Calculated properties

- Y2Fe3CoSi4 (P-4m2): r2SCAN meta-GGA volume of the conventional unit cell 151.3 Å³, number of atoms in the cell 10, volume per atom 15.13 Å³
- RbTbCdTe3 (Cmcm): r²SCAN+rVV10 unit cell volume 843.8 Å³, number of formula units Z 4, volume per atom 35.16 Å³
- SrCo2In2 (I4/mmm): SevenNet-0 (machine-learned potential) volume of the unit cell 216.3 Å³, number of atoms in the cell 10, volume per atom 21.63 Å³
- B20 PtAl (P213): HSE06 hybrid DFT cell volume V 115.5 Å³, number of atoms in the cell 8
- ZnBeTeSe (R3m): r²SCAN+rVV10 unit cell volume (hexagonal axes) 268.6 Å³, number of atoms in the cell 12, volume per atom 22.38 Å³
- Os3O6BrCl5 (Fmm2): r²SCAN+D3(BJ) unit-cell volume (60 atoms) 1157 Å³, volume per atom 19.28 Å³
- NbMo2 (I4/mmm): SevenNet-0 (machine-learned potential) volume of the unit cell (Z = 2) 100.4 Å³
- Sc2VTe5 (C2): r²SCAN+rVV10 unit cell volume 4526 Å³, number of atoms in the cell 160
- MgTmSn (I4/mmm): PET-OMat-S (machine-learned potential) cell volume (Z = 4) 300.2 Å³
- Na3Sr2SbO6 (C2/m): PBE0 cell volume V (Z = 2) 349.0 Å³
- ZrAgAl (Cmcm): EAM (force field) (remark: doubtful: it relaxed to a cell whose proportions differ from the given one's by over 8%) cell volume V (Z = 4) 231.5 Å³
- MnP (P63/mmc): r2SCAN meta-GGA unit cell volume 56.36 Å³, number of atoms in the cell 4
- Mg3AlSc2Cd2 (Immm): r2SCAN meta-GGA cell volume 332.6 Å³, number of atoms in the cell 16
- Ba2SrV2O6 (I4/mmm): PBE+U cell volume V 339.5 Å³, number of formula units Z 2
- Ga3BP3Sb (Amm2): DFT (PBEsol) volume of the conventional unit cell 312.5 Å³, number of formula units Z 2, volume per atom 19.53 Å³
- CaSb (Fm-3m): r2SCAN meta-GGA unit cell volume (8 atoms) 261.9 Å³
- W2MoO9 (Cmmm): MACE-MPA-0 (machine-learned potential) unit-cell volume (24 atoms) 344.5 Å³
- CrZn12 (Im-3): HSE12s (remark: not the ground state; doubtful) unit-cell volume (Z = 2) 422.3 Å³
- ordered Hf0.25Zr0.25Ti0.5GeSi (C222): DFT (PBEsol) unit-cell volume 378.3 Å³, number of atoms in the cell 24
- Bi2O2S (Pnnm): r2SCAN meta-GGA volume of the conventional unit cell (10 atoms) 180.5 Å³
- Ti5N6 (P3): r2SCAN meta-GGA unit cell volume (Z = 7) 783.9 Å³, volume per atom 10.18 Å³
- Ge2Se3 (Cmc21): r²SCAN+rVV10 unit cell volume (20 atoms) 510.6 Å³
- Ni3Ag3Sn2 (Pm): DFT (PBEsol) volume of the conventional unit cell 122.3 Å³, number of atoms in the cell 8
- Hf3Ni3Sb4 (I-43d): DFT (PBE) unit cell volume (Z = 4) 754.4 Å³, volume per atom 18.86 Å³